BeₓV₁₋ₓSe (x = 0.967) (space group F4̄3m, no. 216), random substitutional alloy / r2SCAN / average first-neighbour Be–Se interatomic distance 2.24 Å / average first-neighbour V–Se interatomic distance 2.47 Å
Zr0.852Te0.148Se2 (space group P-3m1), random alloy / r2SCAN+rVV10 / average first-neighbour Zr–Se interatomic distance 2.70 Å / average first-neighbour Te–Se interatomic distance 2.77 Å
Co₁₋ₓReₓ (x = 0.25) (space group P6₃/mmc, no. 194), random substitutional alloy / r2SCAN / mean nearest-neighbour Co–Co distance 2.53 Å / average first-neighbour Co–Re interatomic distance 2.57 Å / mean nearest-neighbour Re–Re distance 2.62 Å
ZnₓCd₁₋ₓTe (x = 0.25) (space group P6₃mc, no. 186), random substitutional alloy / r2SCAN+rVV10 / average first-neighbour Zn–Te interatomic distance 2.66 Å / average first-neighbour Cd–Te interatomic distance 2.82 Å
Cu₁₋ₓPtₓ (x = 0.508) (space group Fm3̄m, no. 225), random substitutional alloy / r2SCAN / mean nearest-neighbour Cu–Cu distance 2.65 Å / average first-neighbour Cu–Pt interatomic distance 2.67 Å / mean nearest-neighbour Pt–Pt distance 2.73 Å
Pd₁₋ₓAgₓ (x = 0.254) (space group Fm3̄m, no. 225), random substitutional alloy / r2SCAN / mean nearest-neighbour Pd–Pd distance 2.79 Å / average first-neighbour Pd–Ag interatomic distance 2.81 Å / mean nearest-neighbour Ag–Ag distance 2.81 Å
LaVₓAs₁₋ₓO₄ (x = 0.5) (space group P2₁/c, no. 14), random substitutional alloy / r2SCAN / average first-neighbour V–O interatomic distance 1.71 Å / average first-neighbour As–O interatomic distance 1.69 Å
Ba₁.₄₇₆Ca₁.₅₂₄SnO (space group Pm3̄m, no. 221), random substitutional alloy / r2SCAN+rVV10 / average first-neighbour Ba–O interatomic distance 2.71 Å / average first-neighbour Ca–O interatomic distance 2.45 Å
Mo3Si0.5Ga0.5 (space group Pm-3n), random alloy / r2SCAN / average first-neighbour Mo–Si interatomic distance 2.74 Å / average first-neighbour Mo–Ga interatomic distance 2.76 Å
Ti0.5V1.5GeC (space group P63/mmc), random alloy / r2SCAN / average first-neighbour Ti–C interatomic distance 2.10 Å / average first-neighbour V–C interatomic distance 2.04 Å
ScGe₁₋ₓSiₓ (x = 0.5) (space group Cmcm, no. 63), random substitutional alloy / r2SCAN / average first-neighbour Sc–Ge interatomic distance 2.85 Å / average first-neighbour Sc–Si interatomic distance 2.83 Å / mean nearest-neighbour Ge–Ge distance 2.59 Å / average first-neighbour Ge–Si interatomic distance 2.51 Å / mean nearest-neighbour Si–Si distance 2.45 Å
Ge(Se₁₋ₓOₓ)₂ (x = 0.031) (space group I4̄2d, no. 122), random substitutional alloy / r2SCAN+rVV10 / average first-neighbour Ge–Se interatomic distance 2.37 Å / average first-neighbour Ge–O interatomic distance 1.79 Å